chalcopyrite ZnGeSb2
functional: r2SCAN+rVV10
3d orbital population per Zn atom (occupied states): 10
band center ε_3d − E_VBM of occupied Zn states: -7.49 eV
4s orbital population per Ge atom (occupied states): 1.4
band center ε_4s − E_VBM of occupied Ge states: -9.51 eV
4p orbital population per Ge atom (occupied states): 2.6
5s orbital population per Sb atom (occupied states): 1.7

orthorhombic LaSc3Au2 in Pmc2_1, #26
functional: DFT-r2SCAN
5d orbital population per La atom (occupied states): 2.6
barycentre of the filled part of the La 5d band referenced to the Fermi energy: -1.75 eV
4f orbital population per La atom (occupied states): 0.1
barycentre of the filled part of the La 4f band referenced to the Fermi energy: -1.68 eV
3d orbital population per Sc atom (occupied states): 1.8
barycentre of the filled part of the Sc 3d band referenced to the Fermi energy: -1.54 eV

monoclinic SrY5 in Cm, #8
functional: DFT-r2SCAN
4d orbital population per Y atom (occupied states): 2.1
barycentre of the filled part of the Y 4d band referenced to the Fermi energy: -0.89 eV

rhombohedral Sn2SeS3 in R-3m, #166
functional: r2SCAN+rVV10
5s orbital population per Sn atom (occupied states): 1.2
band center ε_5s − E_VBM of occupied Sn states: -7.52 eV
5p orbital population per Sn atom (occupied states): 2.0
4p orbital population per Se atom (occupied states): 4.4
band center ε_4p − E_VBM of occupied Se states: -1.75 eV
3p orbital population per S atom (occupied states): 4.6

triclinic NaCm(SeO4)2 in P-1, #2
functional: DFT-r2SCAN
number of electrons in occupied 6d states per curium atom: 1.1
occupied Cm 6d band center relative to the VBM: -3.56 eV
number of electrons in occupied 5f states per curium atom: 7.1
occupied Cm 5f band center relative to the VBM: -0.53 eV
4p orbital population per Se atom (occupied states): 1.4
band center ε_4p − E_VBM of occupied Se states: -5.63 eV

monoclinic Sr8Co3N8 in C2/m, #12
functional: DFT-r2SCAN
3d orbital population per Co atom (occupied states): 7.2
band center ε_3d − E_VBM of occupied Co states: -3.45 eV
2p orbital population per N atom (occupied states): 4.6
band center ε_2p − E_VBM of occupied N states: -2.53 eV

Hf3MnAl3Si2 in P-62m
functional: DFT-r2SCAN
3p orbital population per Si atom (occupied states): 3.0
barycentre of the filled part of the Si 3p band referenced to the Fermi energy: -4.06 eV

Dy3Ga5 in Pnma
functional: DFT-r2SCAN
5d orbital population per Dy atom (occupied states): 2.2
barycentre of the filled part of the Dy 5d band referenced to the Fermi energy: -2.00 eV
4s orbital population per Ga atom (occupied states): 1.1
barycentre of the filled part of the Ga 4s band referenced to the Fermi energy: -6.18 eV
4p orbital population per Ga atom (occupied states): 2.1
barycentre of the filled part of the Ga 4p band referenced to the Fermi energy: -2.63 eV

K2Zr(AsO4)2 in P-3
functional: DFT-r2SCAN
4p orbital population per As atom (occupied states): 1.2
band center ε_4p − E_VBM of occupied As states: -4.13 eV
2p orbital population per O atom (occupied states): 5.0
band center ε_2p − E_VBM of occupied O states: -1.77 eV

orthorhombic Ba3AsN in Pnma, #62
functional: r2SCAN+rVV10
5p orbital population per Ba atom (occupied states): 6.0
band center ε_5p − E_VBM of occupied Ba states: -13.47 eV
4s orbital population per As atom (occupied states): 1.8
band center ε_4s − E_VBM of occupied As states: -9.64 eV
4p orbital population per As atom (occupied states): 4.8
band center ε_4p − E_VBM of occupied As states: -1.71 eV

hexagonal Sc3PdCu2Al3 in P-62m, #189
functional: DFT-r2SCAN
3p orbital population per Al atom (occupied states): 2.5
barycentre of the filled part of the Al 3p band referenced to the Fermi energy: -2.63 eV

sphene (CaTiSiO5) in C2/c, #15
functional: DFT-r2SCAN
3d orbital population per Ti atom (occupied states): 1.9
band center ε_3d − E_VBM of occupied Ti states: -3.04 eV
3p orbital population per Si atom (occupied states): 0.9
band center ε_3p − E_VBM of occupied Si states: -4.01 eV
2p orbital population per O atom (occupied states): 5.1
band center ε_2p − E_VBM of occupied O states: -2.25 eV

triclinic C16H16N2O5S in P-1, #2
functional: r2SCAN+rVV10
2p orbital population per N atom (occupied states): 3.9
band center ε_2p − E_VBM of occupied N states: -5.50 eV
3p orbital population per S atom (occupied states): 1.5
band center ε_3p − E_VBM of occupied S states: -7.67 eV

orthorhombic La2RuSn4 in Amm2, #38
functional: DFT-r2SCAN
5d orbital population per La atom (occupied states): 2.2
barycentre of the filled part of the La 5d band referenced to the Fermi energy: -2.07 eV
4f orbital population per La atom (occupied states): 0.1
barycentre of the filled part of the La 4f band referenced to the Fermi energy: -1.38 eV
4d orbital population per Ru atom (occupied states): 7.6
barycentre of the filled part of the Ru 4d band referenced to the Fermi energy: -2.10 eV

tetragonal In11Te16 in P-4m2, #115
functional: r2SCAN+rVV10
5s orbital population per In atom (occupied states): 1.1
barycentre of the filled part of the In 5s band referenced to the Fermi energy: -6.38 eV
5p orbital population per In atom (occupied states): 1.8
5s orbital population per Te atom (occupied states): 1.7
barycentre of the filled part of the Te 5s band referenced to the Fermi energy: -11.42 eV
5p orbital population per Te atom (occupied states): 4.3

CaNiPdGa2 in I-4m2
functional: DFT-r2SCAN
3d orbital population per Ni atom (occupied states): 8.9
barycentre of the filled part of the Ni 3d band referenced to the Fermi energy: -1.81 eV
4d orbital population per Pd atom (occupied states): 9.3
barycentre of the filled part of the Pd 4d band referenced to the Fermi energy: -3.74 eV
4s orbital population per Ga atom (occupied states): 1.3
barycentre of the filled part of the Ga 4s band referenced to the Fermi energy: -6.72 eV

monoclinic AuP2O6 in C2/c, #15
functional: DFT-r2SCAN
5d orbital population per Au atom (occupied states): 9.2
band center ε_5d − E_VBM of occupied Au states: -3.04 eV
3p orbital population per P atom (occupied states): 1.0
band center ε_3p − E_VBM of occupied P states: -7.01 eV
2p orbital population per O atom (occupied states): 4.8
band center ε_2p − E_VBM of occupied O states: -4.67 eV

BaLaCuO2(BO3) in P4bm
functional: DFT-r2SCAN
5p orbital population per Ba atom (occupied states): 5.9
band center ε_5p − E_VBM of occupied Ba states: -11.62 eV
5d orbital population per La atom (occupied states): 1.2
band center ε_5d − E_VBM of occupied La states: -3.57 eV
4f orbital population per La atom (occupied states): 0.2
band center ε_4f − E_VBM of occupied La states: -2.45 eV

Ni5Pt in Amm2
functional: DFT-r2SCAN
3d orbital population per Ni atom (occupied states): 8.8
barycentre of the filled part of the Ni 3d band referenced to the Fermi energy: -2.20 eV
5d orbital population per Pt atom (occupied states): 9.0
barycentre of the filled part of the Pt 5d band referenced to the Fermi energy: -4.20 eV

VW4Cr3 in P4/mmm
functional: DFT-r2SCAN
3d orbital population per V atom (occupied states): 3.9
barycentre of the filled part of the V 3d band referenced to the Fermi energy: -1.97 eV
5d orbital population per W atom (occupied states): 4.9
barycentre of the filled part of the W 5d band referenced to the Fermi energy: -2.92 eV
3d orbital population per Cr atom (occupied states): 5.2
barycentre of the filled part of the Cr 3d band referenced to the Fermi energy: -2.29 eV

hexagonal Ti2PtAgAl2 in P-6m2, #187
functional: DFT-r2SCAN
3p orbital population per Al atom (occupied states): 2.6
barycentre of the filled part of the Al 3p band referenced to the Fermi energy: -3.25 eV

Cu3Ni3Te8 in R-3m
functional: DFT-r2SCAN
5p orbital population per Te atom (occupied states): 4.4
barycentre of the filled part of the Te 5p band referenced to the Fermi energy: -3.50 eV

monoclinic WSi2O6 in C2/c, #15
functional: r2SCAN+U
5d orbital population per W atom (occupied states): 3.5
band center ε_5d − E_VBM of occupied W states: -4.17 eV
3p orbital population per Si atom (occupied states): 0.9
band center ε_3p − E_VBM of occupied Si states: -6.70 eV
2p orbital population per O atom (occupied states): 5.1
band center ε_2p − E_VBM of occupied O states: -5.02 eV

orthorhombic SmPdSi in Pnma, #62
functional: DFT-r2SCAN
5d orbital population per Sm atom (occupied states): 2.1
barycentre of the filled part of the Sm 5d band referenced to the Fermi energy: -2.47 eV
4d orbital population per Pd atom (occupied states): 9.2
barycentre of the filled part of the Pd 4d band referenced to the Fermi energy: -3.53 eV
3p orbital population per Si atom (occupied states): 3.0
barycentre of the filled part of the Si 3p band referenced to the Fermi energy: -2.53 eV